When amorphous Hf64Sc28Al8 oxynitride with 22% N is calculated with r2SCAN+rVV10 (remark: a learned potential made the glass), the average BEC of Al is 2.83 e, the average BEC of Hf is 4.83 e, the average BEC of N is -3.13 e, the average BEC of O is -2.55 e and the average BEC of Sc is 3.81 e.
When amorphous Al51Si37P12 oxide is calculated with r2SCAN+rVV10 (remark: a learned potential made the glass), the average BEC of Al is 2.74 e, the average BEC of O is -1.66 e, the average BEC of P is 3.55 e and the average BEC of Si is 3.19 e.
We ran r2SCAN+rVV10 on amorphous GeTeS (atomic ratio Ge:Te:S = 46:14:40) (remark: a learned potential made the glass) and found that its average BEC of Ge is 2.28 e, its average BEC of S is -2.16 e and its average BEC of Te is -1.39 e.
When amorphous In88Si6Sn6 oxide is calculated with r2SCAN+rVV10 (remark: a learned potential made the glass), the average BEC of In is 3.26 e, the average BEC of O is -2.11 e, the average BEC of Si is 3.31 e and the average BEC of Sn is 3.91 e.
When amorphous Hf–Sr–O (24.2 at.% Hf, 13.6 at.% Sr and 62.1 at.% O) is calculated with r2SCAN+rVV10 (remark: a learned potential made the glass), the average BEC of Hf is 4.59 e, the average BEC of O is -2.35 e and the average BEC of Sr is 2.55 e.
When amorphous Ta–Te–O (25.3 at.% Ta, 3.8 at.% Te and 70.9 at.% O) is calculated with r2SCAN+rVV10 (remark: a learned potential made the glass), the average BEC of O is -2.48 e, the average BEC of Ta is 6.29 e and the average BEC of Te is 4.32 e.
We ran r2SCAN+rVV10 on amorphous Si–La–Al–O–N (20.9 at.% Si, 14.1 at.% La, 5.2 at.% Al, 37.7 at.% O and 22.1 at.% N) (remark: a learned potential made the glass) and found that its average BEC of Al is 2.79 e, its average BEC of La is 3.99 e, its average BEC of N is -2.50 e, its average BEC of O is -2.14 e and its average BEC of Si is 3.12 e.
When amorphous Ti62Bi38 oxide is calculated with r2SCAN+rVV10 (remark: a learned potential made the glass), the average BEC of Bi is 4.56 e, the average BEC of O is -2.70 e and the average BEC of Ti is 5.08 e.
We ran r2SCAN+rVV10 on amorphous Si79B13Mg8 oxynitride with 59% N (remark: a learned potential made the glass) and found that its average BEC of B is 2.02 e, its average BEC of Mg is 2.09 e, its average BEC of N is -2.20 e, its average BEC of O is -1.89 e and its average BEC of Si is 3.22 e.